LDA predicts that Nb2CrMn (Fm-3m) has a unit cell volume of 220.5 Å³ and a number of formula units Z of 4.

r2SCAN+rVV10 gives Sn2SbSe6 (P-31m) a cell volume V (Z = 1) of 239.4 Å³.

GGA-PBEsol gives α-Sn (Fd-3m) a unit cell volume (8 atoms) of 279.3 Å³.

r²SCAN gives ordered Hf0.8Ti0.2C (I4/m) a cell volume V (20 atoms) of 241.2 Å³.

r2SCAN+SOC predicts that TlMgScCl6 (P312) has a unit cell volume of 258.6 Å³ and a number of atoms in the cell of 9.

r2SCAN+rVV10 predicts that SrUF6 (Fm-3m) has a unit-cell volume of 773.1 Å³ and a number of atoms in the cell of 32.

r2SCAN+rVV10 predicts that BaAu5 (P6/mmm) has a unit cell volume of 130.7 Å³ and a number of atoms in the cell of 6.

PET-OMAD-S (machine-learned potential) gives K3Cu3As2 (R-3m) a volume of the conventional unit cell (hexagonal axes, 24 atoms) of 567.8 Å³.

r²SCAN gives Pb2CSn (P3m1) a unit-cell volume of 104.1 Å³, a number of formula units Z of 1 and a volume per atom of 26.02 Å³.

r2SCAN+D4+SOC gives BaSrNCl (R3m) a unit-cell volume (hexagonal axes, Z = 3) of 300.4 Å³.

r²SCAN predicts that AcTaO4 (Pbca) has a unit-cell volume of 696.0 Å³ and a number of formula units Z of 8.

HSE predicts that Ti4Cu3Hg (I4/mmm) has a volume of the conventional unit cell (Z = 2) of 245.6 Å³.